TlYTe2 (R-3m)
functional: r2SCAN+rVV10
isochoric heat capacity (50 K): 60.0 J/(mol K)
isochoric heat capacity (100 K): 85.2 J/(mol K)
isochoric heat capacity (200 K): 95.6 J/(mol K)
isochoric heat capacity (298 K): 98.0 J/(mol K)
isochoric heat capacity (600 K): 99.2 J/(mol K)
isochoric heat capacity (1000 K): 99.6 J/(mol K)

double perovskite CaBa<sub>2</sub>TeO<sub>6</sub>
functional: DFT-r2SCAN
isochoric heat capacity (50 K): 49 J/(mol K)
isochoric heat capacity (100 K): 103 J/(mol K)
isochoric heat capacity (200 K): 167 J/(mol K)
isochoric heat capacity (298 K): 200 J/(mol K)
isochoric heat capacity (600 K): 234 J/(mol K)
isochoric heat capacity (1000 K): 244 J/(mol K)

Ga<sub>4</sub>Cu<sub>15</sub>Si (P4/mmm, #123)
functional: DFT-r2SCAN
energy above hull: 16 meV/atom
cohesive energy: 3.81 eV/atom
states at Fermi level: 0.26 per eV per atom
unenhanced Sommerfeld coefficient: 12.2 mJ/(mol K²)
density: 8.70 g/cm³

Ga<sub>7</sub>Co<sub>5</sub>La (Imm2, #44)
functional: DFT-r2SCAN
energy above hull: 63 meV/atom
cohesive energy: 3.92 eV/atom
states at Fermi level: 0.39 per eV per atom
unenhanced Sommerfeld coefficient: 12.1 mJ/(mol K²)
density: 8.05 g/cm³